Simulation summary

At the rVV10 level, TlInF2 (thallium indium fluoride) (Imma) shows a unit cell volume of 334.7 Å³, a number of formula units Z of 4 and a volume per atom of 20.92 Å³.
According to r2SCAN, CdCs2CuInS4 (Cc) has a unit cell volume of 1011 Å³ and a number of formula units Z of 4.
At the TM level, YbAgGe (ytterbium silver germanide) (P-62m) shows a cell volume (Z = 3) of 178.7 Å³.
According to PW91, LiCuSb (lithium copper antimonide) (P6_3mc) has a unit cell volume (6 atoms) of 109.5 Å³ and a volume per atom of 18.26 Å³.
According to Stillinger-Weber (force field), CdSe (cadmium selenide) (P4_2/mnm) has a volume of the conventional unit cell (8 atoms) of 241.0 Å³.
According to PET-OMAD-S (machine-learned potential), BMg3N3 (P6_3/m) has a cell volume V of 141.5 Å³ and a number of formula units Z of 2.
According to r2SCAN, MnRuRhAl intermetallic (F-43m) has a unit cell volume of 214.1 Å³ and a number of atoms in the cell of 16.
At the r2SCAN+U level, AgNiF3 (silver nickel fluoride) (P-31m) shows a unit cell volume of 140.8 Å³ and a number of atoms in the cell of 10.
According to MACE-MPA-0 (machine-learned potential), GeO5W (I4mm) has a unit-cell volume (Z = 2) of 233.9 Å³.
According to PET-OMat-S (machine-learned potential), CoIrMn2Rh2Si2 (P-4m2) has a unit cell volume (Z = 1) of 103.5 Å³.
At the MS-PBEl level, AgNaS4SnZn (I-4) shows a volume of the unit cell (Z = 2) of 389.7 Å³.
According to PET-OMat-S (machine-learned potential), AsBaFe2P (I4mm) has a volume of the unit cell (10 atoms) of 191.8 Å³.
At the PBEsol level, BaCaMn4Bi4 intermetallic (Pm) (remark: not the ground state) shows a unit cell volume of 251.9 Å³ and a number of atoms in the cell of 10.
At the rVV10 level, BiGeSeTe2 (C2) shows a unit-cell volume of 661.1 Å³ and a number of atoms in the cell of 20.
According to r2SCAN+D3(BJ), CdI2-type HfSe2 has a volume of the unit cell (3 atoms) of 75.25 Å³.
At the r2SCAN level, GeMo2NbSi5 (Cm) shows a unit cell volume of 252.8 Å³ and a number of formula units Z of 2.
According to r2SCAN, YScCu2Te4 (yttrium scandium copper telluride) (P2/m) has a unit cell volume (Z = 1) of 218.7 Å³ and a volume per atom of 27.34 Å³.
According to r2SCAN+D3(BJ)+SOC, TaW5 intermetallic (C2/m) has a unit cell volume (12 atoms) of 192.3 Å³.
According to PBEsol, LaNiSnGe2 (lanthanum nickel tin germanide) (I4mm) has a volume of the conventional unit cell (Z = 2) of 200.5 Å³.
At the PBEsol level, Y6CoBr10 (yttrium cobalt bromide) (P-1) shows a cell volume V (Z = 1) of 511.0 Å³.
At the HSE06 level, Sr2Zn2Al (Immm) shows a unit cell volume (Z = 2) of 272.5 Å³.
At the PBE+U+D3(BJ)-ATM level, BaSc2HfO6 (R32) shows a volume of the unit cell (hexagonal axes, 30 atoms) of 395.5 Å³ and a volume per atom of 13.18 Å³.
According to rVV10, Ni has a unit cell volume (4 atoms) of 44.24 Å³.
According to PBEsol, BaClF (P4/nmm) has a unit cell volume of 134.9 Å³ and a number of formula units Z of 2.